First-principles data

formula, symmetry, functional, energy above the mixture of competing phases (RPA) [meV/atom]
BaSn3O4, P-62c, the RPA on the rivals' mixture (on r2SCAN's orbitals), 42